ordered ZnS$_{0.625}$Se$_{0.25}$Te$_{0.125}$ (space group P3m1); DFT-HSE06; theoretical band gap: 1.12 eV
MgPdAgAu (space group F$\bar{4}$3m); DFT-r2SCAN; absorption of a small sphere in water (400 to 700 nm): 32 μm²/μm³; absorption of a small sphere in water (700 to 1350 nm): 1.5 μm²/μm³
KSb(PO4)2 (space group R-3); DFT-r2SCAN; nearest neighbours (P–O): 1.48 Å; nearest neighbours (Sb–O): 1.96 Å; nearest neighbours (K–O): 2.94 Å
CaAu$_2$Sn$_3$ (space group C2/m); DFT-r2SCAN; plasma frequency: 4.40 eV; rms Fermi velocity: 6.97 ×10⁵ m/s; resistivity times mean free path: 18.8 ×10⁻¹⁶ Ω m²; lowest plasma frequency: 3.56 eV; highest plasma frequency: 5.23 eV; resistivity times mean free path along best axis: 13.7 ×10⁻¹⁶ Ω m²
DyAsSe (space group Pnma); DFT-r2SCAN; volume: 22.2 Å³ per atom
antiperovskite Ti$_3$InN; MACE-MPA-0 (machine-learned potential); lowest optical phonon at the zone centre (negative if imaginary): 131.9 cm⁻¹
NaBrF$_6$ (space group R$\bar{3}$); DFT-r2SCAN; electron mass (in the ab plane): 12 m_e; electron mass (along c): 7.3 m_e
CaSbAsO6 (space group P312); PET-OMAD-S+D3(BJ) (machine-learned potential); lowest optical phonon at the zone centre (negative if imaginary): 150.8 cm⁻¹; mean lattice thermal conductivity at 300 K: 10.81 W/(m K); lattice thermal conductivity across the c axis at 300 K: 13.38 W/(m K); lattice thermal conductivity along the c axis at 300 K: 5.675 W/(m K); mean lattice thermal conductivity at 300 K with a single isotope of each element: 10.90 W/(m K)
AlB2-type uranium diboride; DFT-r2SCAN (remark: the magnetic order is undecided); largest atomic moment: 1.02 μB; magnetisation: 0.42 T; size of the spin polarisation at Fermi level: 20 %; lead of parallel spins over the best other order: 2 meV per magnetic atom
AgIn$_2$Se$_4$ (space group P$\bar{4}$2m); r2SCAN+rVV10; states at the Fermi level: 0.61 per eV per atom
RhIn4 (space group P4/mmm); DFT-r2SCAN; field gradient Vzz (In): 17.5 ×10²¹ V/m²; field gradient's asymmetry (In): 0.25; quadrupole coupling size (In): 326 MHz; highest NQR line (In): 54.0 MHz
magnesia (space group Ibam); DFT-r2SCAN; electron effective mass: 0.42 electron masses
lead sulfide (110)/barium stannate (110) heterojunction, coincidence cell 2; r2SCAN+rVV10 with HSE06 band edges; valence offset (film less substrate): 3.38 eV; conduction offset (film less substrate): 1.24 eV
LiTlCe$_2$S$_4$ (space group Cmcm); r2SCAN+rVV10; energy above hull: 26 meV/atom; cohesive energy: 4.97 eV/atom; density: 5.00 g/cm³; formation energy with spin-orbit coupling: -1.830 eV/atom
non-crystalline Al-Mg-Zr-O (cation ratio Al:Mg:Zr = 63:21:16); r2SCAN+rVV10 (remark: a learned potential made the glass); electronic dielectric constant: 3.21; static dielectric constant: 12.2
SrNb$_{10}$SiO$_{19}$ (space group P6$_3$); DFT-HSE06; theoretical least direct gap: 1.20 eV
ordered W$_{0.5}$Mo$_{0.5}$S$_2$ (space group P$\bar{3}$m1); HSE06 + spin-orbit coupling; undoped Seebeck coefficient with scattering by density of states (900 K): 514 μV/K
Y$_2$CuGeBi (space group P6$_3$/mmc), neutral vacant Y site (VY), 30-atom cell; DFT-PBEsol; density of states within about 0.4 eV of the Fermi level: 0.416 states/eV per atom
MgAlBO$_4$(100) surface (space group Pnma), top layer Mg, then 2 O, from the bulk band edges; DFT-HSE06; surface ionization energy: 6.45 eV
ordered Ge$_{0.25}$Si$_{0.75}$O$_2$ (space group P3$_2$21), H interstitial defect (H$_{\mathrm{i}}$); DFT-HSE06; transition level above valence band (+1/-1): 4.67 eV; transition level below conduction band (+1/-1): 2.30 eV
Sc$_2$FeAuC (space group P4/mmm); DFT-r2SCAN; states at the Fermi level: 0.30 per eV per atom
GaBF$_4$ (space group Pnma); DFT-r2SCAN; bulk modulus: 13 GPa
Ti$_7$WN$_8$ (space group Fm$\bar{3}$m); DFT-r2SCAN (remark: has imaginary modes); most imaginary phonon frequency: -169 cm-1; highest phonon frequency: 619 cm-1
InSn2Se4 (space group I-42d); r2SCAN+rVV10; field gradient Vzz (In): 13.6 ×10²¹ V/m²; field gradient's asymmetry (In): 0.00; quadrupole coupling size (In): 254 MHz; highest NQR line (In): 42.3 MHz; field gradient Vzz (Sn): 2.10 ×10²¹ V/m²; field gradient's asymmetry (Sn): 0.95